Simulation summary

- Ag3 F7 Ti1 [R3m]: r2SCAN largest Pockels coefficient 4.54 pm/V, largest n3r 29.1 pm/V, largest n3r over the permittivity along the field 2.92 pm/V
- Ba1 Cr1 Te3 [Pbcm]: r²SCAN+rVV10 states at Fermi level with spin-orbit coupling 0.21 per eV per atom
- Fm-3m CeO2(110) on F-43m GaP(110): r²SCAN+rVV10 with HSE06 band edges valence offset (film less substrate) -2.58 eV, conduction offset (film less substrate) -1.32 eV
- WSe2 [P-6m2]: r²SCAN+rVV10 and r²SCAN elastic constant (C11) 201 GPa, elastic constant (C12) 44.0 GPa, elastic constant (C13) 13.5 GPa, elastic constant (C33) 40.7 GPa, elastic constant (C44) 9.6 GPa
- As2 Ca1 Ir2 [P4/nmm]: r2SCAN interband ε2 (0.5 eV) 43, interband ε2 (0.75 eV) 35, interband ε2 (1 eV) 32, interband ε2 (1.25 eV) 23, interband ε2 (1.5 eV) 20, interband ε2 (2 eV) 16
- Al1 Ni2 Pt1 [P4/mmm]: r2SCAN field gradient Vzz (Ni) 0.92 ×10²¹ V/m², quadrupole coupling size (Ni) 3.59 MHz, highest NQR line (Ni) 1.79 MHz, field gradient Vzz (Al) 0.66 ×10²¹ V/m², field gradient's asymmetry (Al) 0.00
- (1 0 0)-oriented Co2 Ge3 O8 surface [C2/m], 9.5 Å thick: rigid-ion Morse (force field) surface energy 0.86 J/m2
- Ba1 Mg1 O8 Si2 Sr2 [P-3m1], electrons as charge carriers: r²SCAN + spin-orbit coupling highest power factor over relaxation time (300 K) 2.7 ×10¹⁰ W/(m K² s), highest power factor over relaxation time (600 K) 8.9 ×10¹⁰ W/(m K² s), highest power factor over relaxation time (900 K) 24 ×10¹⁰ W/(m K² s)